Simulation summary

HSE06 predicts that an O vacancy (V_O) in amorphous Zn20Sn20O60 (arithmetic mean over sites) (remark: this method failed its lab check; a learned potential made the glass; only 1 of 6 sites gave a value) has an effective Hubbard U in charge state 0 of 1.46 eV and an effective Hubbard U in charge state -1 of -0.81 eV. HSE06 predicts that a Ge atom occupying an Al site (Ge_Al) in amorphous Al25Si12.5O62.5 (arithmetic mean over sites) (remark: this method failed its lab check; a learned potential made the glass; HSE06 spreads holes too much in silica) has an effective Hubbard U in charge state 0 of -0.49 eV. HSE06 predicts that a Ta atom occupying a Hf site (Ta_Hf) in amorphous Hf16.67Si16.67O66.67 (arithmetic mean over sites) (remark: this method failed its lab check; a learned potential made the glass) has an effective Hubbard U in charge state 0 of 0.54 eV. HSE06 predicts that Ga on Hf's site in amorphous HfO2 (mean over sites) (remark: this method failed its lab check; a learned potential made the glass) has an effective Hubbard U in charge state -2 of -1.34 eV.